Q: What does DFT (r2SCAN) give for C14 ZrAl2 (P63/mmc)?
A: The rms thermal displacement of Zr atoms parallel to c at 298 K is 0.059 Å, the rms displacement of Zr perpendicular to c at 298 K is 0.060 Å, the rms thermal displacement of Al atoms parallel to c at 298 K is 0.076 Å and the rms displacement of Al perpendicular to c at 298 K is 0.072 Å.

Q: What does r2SCAN+U give for LiCoF₄ (P2₁/c)?
A: The u_rms(F) along a at 298 K is 0.106 Å, the r.m.s. amplitude of vibration of fluorine parallel to the b axis at 298 K is 0.110 Å and the rms thermal displacement of F atoms parallel to c at 298 K is 0.106 Å.

Task: estimate the DFT (r2SCAN) result for orthorhombic KCaF₃ (Pnma).
Answer: u_rms(K) along a at 298 K 0.141 Å, r.m.s. amplitude of vibration of potassium parallel to the b axis at 298 K 0.151 Å, rms thermal displacement of K atoms parallel to c at 298 K 0.143 Å, u_rms(Ca) along a at 298 K 0.092 Å, r.m.s. amplitude of vibration of calcium parallel to the b axis at 298 K 0.094 Å and rms thermal displacement of Ca atoms parallel to c at 298 K 0.094 Å

Task: estimate the DFT (r2SCAN) result for Ho(SeO3)F (P21/c).
Answer: u_rms(O) along a at 298 K 0.081 Å, r.m.s. amplitude of vibration of oxygen parallel to the b axis at 298 K 0.098 Å, rms thermal displacement of O atoms parallel to c at 298 K 0.108 Å, u_rms(F) along a at 298 K 0.134 Å, r.m.s. amplitude of vibration of fluorine parallel to the b axis at 298 K 0.089 Å and rms thermal displacement of F atoms parallel to c at 298 K 0.081 Å